Computed values

orthorhombic Ag5Cu4(010) surface in Fmmm, 6.1 Å film by MEAM (force field) → surface energy 1.1 J/m²
Mg4SnB2 in I4/mmm by r²SCAN → density 2.76 g/cm³, energy above competing phases 374 meV/atom, cohesive energy 3.03 eV/atom, states at Fermi level 0.34 per eV per atom